First-principles data

Calculations on Ti<sub>5</sub>Rh<sub>3</sub> in No. 229 with PET-OMAD-S (machine-learned potential) yield a speed of sound (longitudinal, polycrystalline) of 5.459 km s⁻¹, a transverse wave speed c<sub>T</sub> in a polycrystalline solid of 2.503 km s⁻¹ and a Debye characteristic temperature from elastic data of 343.2 K.
Calculations on TaTiW<sub>2</sub> in No. 225 with DFT (r2SCAN) yield an electrical resistivity at 300 K of 12.4 μΩ·cm.
With r2SCAN with spin–orbit coupling, we obtain for p-type carriers in Ba<sub>2</sub>PtZrO<sub>6</sub> in No. 225 a Seebeck coefficient (1e+18 cm⁻³ doping, 600 K) of 781 μV K⁻¹, a Seebeck coefficient (1e+19 cm⁻³ doping, 600 K) of 582 μV K⁻¹, a Seebeck coefficient (1e+20 cm⁻³ doping, 600 K) of 384 μV K⁻¹ and a Seebeck coefficient (1e+21 cm⁻³ doping, 600 K) of 191 μV K⁻¹.
With hybrid DFT (HSE06), we obtain for Li substituting for Cd (Li<sub>Cd</sub>) in chalcopyrite CdGeAs<sub>2</sub> an ε(0/−) − E<sub>v</sub> of 0.01 eV and an E<sub>c</sub> − ε(0/−) of 0.51 eV.
Calculations on p-type carriers in half-Heusler HoNiBi with r2SCAN with spin–orbit coupling (remark: The undoped crystal's own electrons and holes change the coefficient by 10 μV/K or more up to 10¹⁸ per cm³ at 300 K, up to 10¹⁹ at 600 K and up to 10²⁰ at 900 K, and the second set's often at heavier doping and lower temperature too. Those values, of which some even have their sign reversed, hang on the gap, and on giving electrons and holes the same relaxation time. In the DFT code and without spin-orbit coupling, HSE06 gives these bands a gap of 0.30 eV) yield a (PF/τ)_max (300 K) of 5.8 ×10¹⁰ W/(m K² s), a (PF/τ)_max (600 K) of 16 ×10¹⁰ W/(m K² s) and a (PF/τ)_max (900 K) of 30 ×10¹⁰ W/(m K² s).
Calculations on Y<sub>3</sub>NiPt<sub>2</sub>Zn<sub>3</sub> in No. 189 with PBEsol with spin–orbit coupling yield a SC gap of 0.23 meV, a relative spread of SC gap values of 17 %, a London penetration depth λ<sub>L</sub> of 69 nm, a coherence length of 200 nm, a phonon-enhanced Sommerfeld coefficient of 26 mJ/(K² mol of formula units) and a density of states at the Fermi level for both spins of 0.79 per eV per atom.
Calculations on La<sub>2</sub>W<sub>2</sub>N<sub>5</sub> in No. 123 with DFT (r2SCAN) yield a N(E<sub>F</sub>) including spin-orbit coupling of 0.21 per eV per atom and an E<sub>coh</sub> with spin-orbit coupling of 6.42 eV/atom.
Calculations on electron transport in δ-WC with HSE06 with spin–orbit coupling yield a Seebeck coefficient (1e+18 cm⁻³ doping, 300 K) of 2 μV K⁻¹, a Seebeck coefficient (1e+19 cm⁻³ doping, 300 K) of 2 μV K⁻¹, a Seebeck coefficient (1e+20 cm⁻³ doping, 300 K) of 1 μV K⁻¹ and a Seebeck coefficient (1e+21 cm⁻³ doping, 300 K) of -1 μV K⁻¹.
Calculations on C<sub>11</sub>H<sub>9</sub>CuIN<sub>3</sub>O in No. 2 with r2SCAN+rVV10 yield an average electron effective mass of 4.50 m0.
Calculations on Cs<sub>2</sub>NaSbBr<sub>6</sub> in No. 225 with hybrid DFT (HSE06) yield a computed bandgap of 3.20 eV.
With DFT (r2SCAN), we obtain for FePt<sub>3</sub>Cu in No. 15 a Fermi-level DOS projected onto Fe 3d orbitals (per eV per Fe atom) of 0.77, a Fermi-level DOS projected onto Pt 5d orbitals (per eV per Pt atom) of 0.52 and a Fermi-level DOS projected onto Cu 3d orbitals (per eV per Cu atom) of 0.21.
Calculations on chalcopyrite AgInS<sub>2</sub> in No. 122 with Boltzmann equation in r2SCAN yield a ratio of coherence conductivity κ<sub>c</sub> to total lattice thermal conductivity κ<sub>L</sub> at room temperature (BTE with the r2SCAN functional) of 10.76 %, a ratio of the largest to the smallest principal lattice thermal conductivity at room temperature calculated with r2SCAN of 1.07, a κ<sub>lat</sub> along the lowest-conductivity axis (T = 300 K, r²SCAN) of 0.94 W/(m·K), an average frequency-normalised phonon broadening at room temperature at the r2SCAN level of 3.1 % and an average lattice thermal conductivity at room temperature from the Boltzmann transport equation with r2SCAN of 0.96 W/(m·K).
Calculations on La3Ni8Ga in R3m with DFT (r2SCAN) yield a real part ε<sub>1</sub> of the complex permittivity for 633 nm light of 3.4 and an Im(ε) at 633 nm of 26.
Calculations on W<sub>3</sub>MoSe<sub>4</sub>S<sub>4</sub> in No. 156 with r2SCAN+rVV10 yield a centroid of the W-projected phonon DOS of 171 cm-1, a centroid of the Mo-projected phonon DOS of 243 cm-1, a centroid of the Se-projected phonon DOS of 201 cm-1 and a centroid of the S-projected phonon DOS of 329 cm-1.
Calculations on TaNi<sub>5</sub> in No. 189 (on the lattice of VNi5) with DFT (r2SCAN) yield a min. optical phonon freq. at Γ (imag. as negative) of 154.2 cm-1.
Calculations on Cs<sub>2</sub>HgTe<sub>2</sub> in No. 12 with MN12-SX yield a computed bandgap of 1.68 eV.
With DFT (r2SCAN), we obtain for NiSnO2 in P63/mmc (remark: not the ground state) a min. optical phonon freq. at Γ (imag. as negative) of 30.61 cm-1.
Calculations on Ba2InTaO6 in Fm-3m with DFT (r2SCAN) (remark: without LO-TO splitting) yield a highest phonon wavenumber at q = 0 (without LO–TO splitting) of 817 cm-1.
With DFT (r2SCAN), we obtain for a neutral Si vacancy in SrPtSi in P213 (Si-rich) an E<sub>form</sub> of 3.32 eV.
Calculations on a zinc-blende BeTe (110)/cubic SiGe (110) junction, lattice match 2 with hybrid DFT (HSE06) (remark: this method missed its lab check) yield a valence band step from SiGe to BeTe of -0.62 eV and a conduction band step from SiGe to BeTe of 0.73 eV.
With r2SCAN+rVV10, we obtain for BaSnS<sub>2</sub> in No. 6 an average partial charge on barium by Bader partitioning of 1.45 e, an average partial charge on tin by Bader partitioning of 0.91 e and an average partial charge on sulfur by Bader partitioning of -1.18 e.
Calculations on TaNb<sub>2</sub>As in No. 82 with DFT-PBEsol (remark: without LO-TO splitting) yield a highest phonon wavenumber at q = 0 (without LO–TO splitting) of 290 cm-1.
Calculations on MnTe<sub>2</sub> in No. 227 with DFT (r2SCAN) yield a maximum on-site magnetic moment of 3.68 μ_B, a saturation magnetic polarisation J<sub>s</sub> of 0.43 T, a spin polarization ratio at the Fermi energy (absolute value) of 64 % and a min(E<sub>non</sub>-FM) − E<sub>FM</sub> of 47 meV per magnetic atom. Measurements on MnTe2 (pyrite, Pa-3) find an ordered moment of 5 μB (for Mn).
Calculations on La2Au2Ga3 in C2/m with DFT (r2SCAN) yield a 5d-projected electron count per La site in the occupied bands of 2.2, a centre of gravity of the occupied La 5d states with respect to the Fermi energy of -2.32 eV, a 4f-projected electron count per La site in the occupied bands of 0.2, a centre of gravity of the occupied La 4f states with respect to the Fermi energy of -1.92 eV, a 5d-projected electron count per Au site in the occupied bands of 9.5 and a centre of gravity of the occupied Au 5d states with respect to the Fermi energy of -4.95 eV.
Calculations on AgMnIn4S8 in R3m with DFT (r2SCAN) yield a ρ of 4.69 g/cm^3.
With r2SCAN+rVV10 and r2SCAN, we obtain for C<sub>6</sub>H<sub>4</sub>MoN<sub>6</sub>O<sub>8</sub>Zn<sub>2</sub> in No. 121 a frequency of the most intense Raman mode of 68 cm-1, a percent of the area under the Raman spectrum due to the strongest band of 22, a scattering efficiency per unit path length and solid angle of the strongest Raman peak of 180 ×10⁻⁹ per cm per sr, a total Raman efficiency S<sub>tot</sub> of 800 ×10⁻⁹ per cm per sr and a mean optical dielectric constant of 2.41.
Calculations on chalcopyrite ZnSiAs<sub>2</sub> with DFT (r2SCAN) yield a stiffness matrix element C<sub>11</sub> of 123 GPa, a stiffness matrix element C<sub>12</sub> of 52.2 GPa, a stiffness matrix element C<sub>13</sub> of 56.0 GPa, a stiffness matrix element C<sub>33</sub> of 119 GPa, a stiffness matrix element C<sub>44</sub> of 63.5 GPa and a stiffness matrix element C<sub>66</sub> of 60.9 GPa.
Calculations on Al<sub>7</sub>Sb<sub>5</sub>As<sub>2</sub> in No. 160 (+2% biaxial strain in the (0001) plane) with TPSSh yield a computed bandgap of 1.11 eV.
With PBEsol+DMFT, we obtain for Ru substituting for Sn (Ru<sub>Sn</sub>) in atokite (Pd<sub>3</sub>Sn) (1 in 8) a maximum PM-phase persistent d-shell moment of 2.008 μ_B and a largest instantaneous d-electron local moment of 2.318 μ_B.
Calculations on KTlCrO<sub>4</sub> in No. 63 with hybrid DFT (HSE06) yield a computed bandgap of 2.82 eV.
With r2SCAN+U, we obtain for Fe<sub>4</sub>O<sub>5</sub>F<sub>3</sub> in No. 1 a stiffness matrix element C<sub>44</sub> of 75.9 GPa, a stiffness matrix element C<sub>55</sub> of 111 GPa, a stiffness matrix element C<sub>66</sub> of 74.6 GPa, a stiffness matrix element C<sub>14</sub> of -1.9 GPa, a stiffness matrix element C<sub>15</sub> of -41.6 GPa and a stiffness matrix element C<sub>16</sub> of 0.0 GPa.
Calculations on V<sub>6</sub>ReFe in No. 139 with DFT (r2SCAN) yield a shear modulus of 92 GPa and an elastic modulus of 238 GPa.